DFT results

cesium uranium molybdenum oxide CsUMoO6 in #74
functional: r²SCAN+U
dNN(Mo–O): 1.91 Å
dNN(U–O): 2.06 Å
dNN(Cs–O): 3.29 Å

PbBi2Nb2O9 in I4/mmm
functional: r²SCAN
hole effective mass in the ab plane: 0.58 mₑ

intermetallic ScIrPdIn in #119
functional: PBEsol
N(E) within ~0.2 eV of EF: 0.363 states/eV per atom
mean Fermi speed: 5.912 10⁵ m/s

intermetallic RuCo4Ni2 in #107, (100)-oriented surface, 3.8 Å film
functional: PBEsol
average distance from each atom to its closest neighbor: 2.330 Å
geometric slab thickness excluding atomic radii: 2.414 Å
closest atom–atom distance: 2.226 Å